compound & functional & remark & static dielectric constant \\
\hline
(HfO$_2$)$_{0.563}$(Ta$_2$O$_5$)$_{0.198}$(SiO$_2$)$_{0.24}$ glass & r²SCAN & a learned potential made the glass & 13.996 \\
amorphous Si66Al27P7 oxide & r²SCAN & a learned potential made the glass & 4.318 \\
amorphous Ge34Se66 & r²SCAN & a learned potential made the glass & 8.95 \\
Si$_{0.78}$Al$_{0.22}$O$_{1.09}$N$_{0.54}$ glass & r²SCAN & a learned potential made the glass & 6.262 \\
SiO$_2$–P$_2$O$_5$–Y$_2$O$_3$ glass (87.6 mol% SiO$_2$, 6.7 mol% P$_2$O$_5$, 5.6 mol% Y$_2$O$_3$) & r²SCAN & a learned potential made the glass & 5.04 \\
amorphous Si38Ti38Hf24 oxide & r²SCAN & a learned potential made the glass & 12.468 \\
B$_{49}$C$_{24}$H$_{17}$N$_{10}$ glass (density 2.634 g/cm³) & r²SCAN & a learned potential made the glass & 13.223 \\
amorphous Si80Ba20 oxynitride with 68% N & r²SCAN & a learned potential made the glass & 9.521 \\
amorphous Hf61Sc39 oxide & r²SCAN & a learned potential made the glass & 20.127 \\
amorphous Si73Al19B8 oxide & r²SCAN & a learned potential made the glass & 4.18 \\
SiO$_2$–Y$_2$O$_3$–Al$_2$O$_3$ glass (86.4 mol% SiO$_2$, 7.4 mol% Y$_2$O$_3$, 6.2 mol% Al$_2$O$_3$) & r²SCAN & a learned potential made the glass & 5.696 \\
amorphous B37Al29Ca23Na11 oxide & r²SCAN & a learned potential made the glass & 7.167 \\
amorphous Si63Al22La15 oxynitride with 24% N & r²SCAN & a learned potential made the glass & 8.663 \\
GeO$_2$–SiO$_2$ glass (87 mol% GeO$_2$, 13 mol% SiO$_2$) & r²SCAN & a learned potential made the glass & 5.192 \\
HfO$_2$–MgO glass (89 mol% HfO$_2$, 11 mol% MgO) & r²SCAN & a learned potential made the glass & 20.131 \\
amorphous La79Si21 oxynitride with 41% N & r²SCAN & a learned potential made the glass & 25.391 \\
amorphous La39Si32Al29 oxynitride with 47% N & r²SCAN & a learned potential made the glass & 16.299 \\
Si$_{0.58}$Mg$_{0.42}$O$_{1.03}$N$_{0.36}$ glass & r²SCAN & a learned potential made the glass & 8.115 \\
amorphous Zn58Si29Al13 oxide & r²SCAN & a learned potential made the glass & 9.832 \\
amorphous Zn79In13Sn8 oxide & r²SCAN & a learned potential made the glass & 13.9 \\
(SiO$_2$)$_{0.65}$(ZnO)$_{0.35}$ glass & r²SCAN & a learned potential made the glass & 6.061 \\
(CaO)$_{0.491}$(Al$_2$O$_3$)$_{0.227}$(SiO$_2$)$_{0.282}$ glass & r²SCAN & a learned potential made the glass & 10.3 \\
(Al$_2$O$_3$)$_{0.305}$(HfO$_2$)$_{0.473}$(Nb$_2$O$_5$)$_{0.221}$ glass & r²SCAN & a learned potential made the glass & 15.314 \\
(SiO$_2$)$_{0.67}$(CaO)$_{0.33}$ glass & r²SCAN & a learned potential made the glass & 6.726 \\